{"formula": "GaPdZr₂", "sg": "P4/mmm", "xc": "r2SCAN", "volume of the unit cell (Z = 1) [Å³]": 73.44, "volume per atom [Å³]": 18.36}
{"formula": "K₂O₆SbTa", "sg": "P4/mmm", "xc": "PET-MAD-S 1.6 (machine-learned potential)", "unit cell volume [Å³]": 126.2, "number of atoms in the cell": 10}
{"formula": "BiTe₂", "sg": "P3̄m1", "xc": "r2SCAN", "unit-cell volume (Z = 1) [Å³]": 101.8}
{"formula": "FeGeMn₈", "sg": "I4₁/amd", "xc": "r2SCAN", "cell volume V [Å³]": 558.0, "number of atoms in the cell": 40}
{"formula": "C₂NbTi₂", "sg": "C2/c", "xc": "r2SCAN", "unit-cell volume (Z = 4) [Å³]": 250.8, "volume per atom [Å³]": 12.54}
{"formula": "FrZnNiF6", "sg": "Imma", "xc": "r²SCAN+U", "conventional cell volume [Å³]": 542.2, "number of formula units Z": 4, "volume per atom [Å³]": 15.06}
{"formula": "Ga₅Sb₃Te₃", "sg": "Pmm2", "xc": "rMS-RPBEl", "cell volume (11 atoms) [Å³]": 347.6, "volume per atom [Å³]": 31.60}
{"formula": "wurtzite CdTe", "sg": "P6₃mc", "xc": "PBE", "unit cell volume (Z = 2) [Å³]": 143.6}
{"formula": "L12 TaIr3", "sg": "Pm-3m", "xc": "PBEsol", "cell volume (4 atoms) [Å³]": 58.66}
{"formula": "Co5Ni2", "sg": "C2/m", "xc": "SevenNet-0 (machine-learned potential)", "cell volume (Z = 2) [Å³]": 152.7}
{"formula": "Ba₂FeO₆Zr", "sg": "Fm3̄m", "xc": "MACE-MPA-0 (machine-learned potential)", "cell volume (Z = 4) [Å³]": 570.1}
{"formula": "MoN₂Zr", "sg": "P6̄m2", "xc": "PET-OMAD-S (machine-learned potential)", "unit cell volume (Z = 1) [Å³]": 50.18, "volume per atom [Å³]": 12.55}
{"formula": "Cl₃Ga₄N₃", "sg": "Cm", "xc": "PBE+D3(BJ)", "volume of the conventional unit cell [Å³]": 383.4, "number of atoms in the cell": 20}
{"formula": "Zn4BeO5", "sg": "Cc", "xc": "r2SCAN", "unit-cell volume [Å³]": 424.0, "number of atoms in the cell": 40}
{"formula": "AlIn₅P₆", "sg": "P4̄m2", "xc": "PBEsol", "cell volume V [Å³]": 293.8, "number of formula units Z": 1}
{"formula": "Bi₂PSbSn₂Zn₂", "sg": "P1", "xc": "PBEsol", "unit cell volume (8 atoms) [Å³]": 239.4}
{"formula": "CaCuGe₂Zn", "sg": "I4̄m2", "xc": "optB88-vdW", "unit-cell volume [Å³]": 184.6, "number of atoms in the cell": 10}
{"formula": "B₂CsF₇", "sg": "P2₁2₁2", "xc": "PBE", "conventional cell volume [Å³]": 369.6, "number of atoms in the cell": 20, "volume per atom [Å³]": 18.48}
{"formula": "Ir₇Rh₂", "sg": "P3̄1m", "xc": "MACE-MPA-0 (machine-learned potential)", "unit cell volume [Å³]": 128.6, "number of formula units Z": 1, "volume per atom [Å³]": 14.29}
{"formula": "KO₆RbTa₂", "sg": "C2/m", "xc": "SevenNet-l3i5 (machine-learned potential)", "volume of the unit cell [Å³]": 671.0, "number of atoms in the cell": 40}
{"formula": "FeGeSm", "sg": "P4/nmm", "xc": "PBEsol", "volume of the conventional unit cell (6 atoms) [Å³]": 111.9}
{"formula": "Al₂Mo", "sg": "I4/mmm", "xc": "LDA", "volume of the conventional unit cell (6 atoms) [Å³]": 88.86}
{"formula": "Al₃LaLi₂", "sg": "P6/mmm", "xc": "PBEsol", "volume of the unit cell (Z = 1) [Å³]": 114.0}
{"formula": "K₃NaTe₂", "sg": "P4̄m2", "xc": "r2SCAN", "unit cell volume [Å³]": 254.7, "number of formula units Z": 1}